Calculated properties

SrCu2Ga3 (Cmcm, no. 63), (1 0 0) face | r2SCAN | r2SCAN energy change on adsorption of NH3 without dissociation: -0.72 eV
CrTa3S6 (P6_322, no. 182), (0001) face | r2SCAN | r2SCAN energy change on adsorption of NH3 without dissociation: -1.42 eV